* V2SiO4 (space group Pnma, No. 62): r²SCAN unit cell volume (Z = 4) 305.5 Å³, volume per atom 10.91 Å³
* rubidium sodium tungsten oxide Rb3NaW2O8 (space group P-3m1, No. 164): r²SCAN unit cell volume 258.7 Å³, number of formula units Z 1